First-principles data

crystal & space group & method & result \\
\hline
lithium yttrium aluminum oxide LiY2AlO & No. 123 & DFT-r2SCAN & ε_2^inter(3 eV) 9.9; ε_2^inter(5 eV) 5.3 \\
Y3Co4Al12 & P63/mmc & DFT-r2SCAN & ε_2^inter(0.5 eV) 26; ε_2^inter(0.75 eV) 25; ε_2^inter(1 eV) 27; ε_2^inter(1.25 eV) 30; ε_2^inter(1.5 eV) 27; ε_2^inter(2 eV) 25 \\
Sc4NiZnGa2 & R-3m & DFT-r2SCAN & ε_2^inter(0.5 eV) 58; ε_2^inter(0.75 eV) 25; ε_2^inter(1 eV) 13; ε_2^inter(1.25 eV) 15; ε_2^inter(1.5 eV) 17; ε_2^inter(2 eV) 18 \\
La6In2CO & No. 225 & DFT-r2SCAN & ε_2^inter(3 eV) 8.2; ε_2^inter(5 eV) 6.5 \\